Computed values

Crystal & Symmetry & Case & Theory & Remark & Result \\
\hline
tetragonal LaOCl (001)/tetragonal BaHfN2 (001) interface & - & - & r2SCAN+rVV10 with HSE06 band edges & - & VBO (LaOCl − BaHfN2) -4.71 eV; CBO (LaOCl − BaHfN2) -1.25 eV \\
vertical GaGeTe/Mo0.25W0.75S2 heterostructure of monolayers & - & - & r2SCAN+rVV10 with HSE06 band edges & this method failed a lab check: barrier for holes & VBO (Mo0.25W0.75S2 − GaGeTe) -0.630 eV \\
C49 TiSi2 & Cmcm & - & OFR2 & - & density of states within about 0.2 eV of the Fermi energy 0.261 states/eV per atom \\
Ca3SeC3 & Cmmm, orthorhombic & +0.5% uniaxial strain parallel to [010] & DFT-PBEsol & - & computed E_g (direct) 0.430 eV \\
orthorhombic perovskite TiCaO3 & - & Ca-site vacancy & DFT-HSE06 & By its imaginary polar vibration the perfect crystal would distort at 0 K, and these numbers are for the undistorted form & E(3+/4+) - E_VBM 0.91 eV; E_CBM - E(3+/4+) 3.01 eV; E(2+/3+) - E_VBM 1.00 eV; E_CBM - E(2+/3+) 2.92 eV; E(2-/2+) - E_VBM 1.24 eV; E_CBM - E(2-/2+) 2.68 eV \\
In2Cu2PtPdZr2 & P-4m2, tetragonal & - & DFT-r2SCAN & - & elastic tensor component C11 225 GPa; elastic tensor component C12 81.7 GPa; elastic tensor component C13 135 GPa; elastic tensor component C33 171 GPa; elastic tensor component C44 69.7 GPa; elastic tensor component C66 18.0 GPa \\
calcium manganese nickel arsenide (CaMnNiAs2) & I-4m2, tetragonal & - & r2SCAN with spin–orbit coupling & - & m_orb(Ni) for M ∥ c -0.001 μ_B; Ni orbital magnetic moment (spin quantization axis along a) 0.014 μ_B \\
C8H13NO7 & P-1, triclinic & - & DFT-HSE06 & - & computed min. direct gap 4.45 eV; computed energy gap including spin-orbit interaction 4.34 eV \\
lanthanum manganese copper carbide (LaMnCuC) & P4/nmm, tetragonal & - & DFT-r2SCAN & - & D(E_F) 0.31 per eV per atom \\
vanadium niobium molybdenum phosphide (VNbMoP3) & R3, rhombohedral & -0.8% isotropic strain within the (0001) plane & PBEsol+DMFT & - & computed energy gap 0.00 eV \\
C16H14CoN4O2S2 & P-1, triclinic & - & r2SCAN+rVV10 & - & V_zz at the Co nucleus 11.9 ×10²¹ V/m²; Co-site field-gradient asymmetry parameter 0.69; magnitude of C_Q(Co) 121 MHz; max. NQR freq. (Co) 24.6 MHz; V_zz at the O nucleus -18.6 ×10²¹ V/m²; O-site field-gradient asymmetry parameter 0.34 \\
La-Mg-Ga compound LaMg2Ga2 & P4/mmm, tetragonal & - & DFT-r2SCAN & - & Drude plasma energy ħΩ_p 5.10 eV; v_F,rms 6.81 ×10⁵ m/s; bulk resistivity × electron mean free path 13.7 ×10⁻¹⁶ Ω m²; plasma frequency along the direction where it is lowest 4.73 eV; maximum Drude plasma frequency 5.77 eV; ρ_0λ along the best axis 11.7 ×10⁻¹⁶ Ω m² \\
Co2LiSbSe4 & I-42m, tetragonal & - & DFT (LDA) & - & density of states within about 0.2 eV of the Fermi energy 0.869 states/eV per atom \\
MnFe2Sn3 & Cmmm & (221) surface & DFT-r2SCAN & - & work function 4.24 eV \\
Ba3Pt2O7 & Cc & (110) surface, ending in O (out of 4 O) over O & DFT-r2SCAN & - & work function 4.92 eV \\
iron iridium bromide (Fe2IrBr8) & Cm, monoclinic & - & r2SCAN+U+rVV10 & - & shortest Fe–Br distance 2.30 Å; shortest Ir–Br distance 2.48 Å \\
barium zinc sulfide (BaZnS2) & Pnma, orthorhombic & - & DFT-r2SCAN & - & ρ 4.45 g cm⁻³; ΔE vs. competing phases 31 meV/atom; crystal binding energy relative to isolated atoms 4.03 eV per atom \\
LiBi2IrO6 & P21/c & - & DFT-r2SCAN & - & electron effective mass m_n* (density of states) 3.6 m_e; conduction-band effective DOS at room temperature 1.7e+20 cm^-3; E(next same-spin CB) − E(lowest CB) 0.00 eV; m_h 1.9 m_e; m*_DOS,h 2.7 m_e; effective density of states in the valence band at room temperature 1.1e+20 cm^-3 \\
MgCdO2 & R3m & at 8 GPa & DFT (LDA) & without LO-TO splitting & ω_max(Γ) 633 cm⁻¹ \\
bcc Na (110)/orthorhombic Zn2SnO4 (010) [spinel (110)] junction & - & - & r2SCAN+rVV10 & - & shortest nearest-neighbour distance across the interface 2.17 Å; potential step due to the interface dipole -1.49 eV \\
barium strontium tin nitride (BaSrSn2N4) & I-4, tetragonal & - & rSCAN & - & volume 17.8 Å^3/atom \\
Al2SiS2 & P-3m1, trigonal & - & DFT-HSE06 & - & computed energy gap 0.97 eV \\
Ga2MgSe2Te2 & P1, triclinic & - & DFT (LDA) & - & volume 27.5 Å^3/atom \\
barium strontium oxide (BaSr2O3) & Immm, orthorhombic & temperature: 300 K & DFT-r2SCAN & - & frequency at which the normalised accumulated lattice thermal conductivity for 100 nm crystallites reaches 50% 80 cm⁻¹; frequency at which the normalised accumulated lattice thermal conductivity for 100 nm crystallites reaches 90% 255 cm⁻¹ \\